Sc2HfIr2 (space group P-3m1)
functional: vdW-DF3-opt2
DOS within ~0.2 eV of E$_{F}$: 0.596 states/eV per atom

TiRu$_{5}$ (space group Cmmm, orthorhombic)
functional: LDA
DOS within ~0.2 eV of E$_{F}$: 1.071 states/eV per atom

Al₃Cu₂Tb (space group P6/mmm)
functional: HISS
DOS within ~0.2 eV of E$_{F}$: 0.195 states/eV per atom
degree of spin polarisation around E$_{F}$: 11.23 %
largest local magnetic moment (spin contribution): 6.108 Bohr magnetons

TaSe$_{4}$ (space group P4/mcc, tetragonal)
functional: WC
remark: doubtful
DOS within ~0.2 eV of E$_{F}$: 0.271 states/eV per atom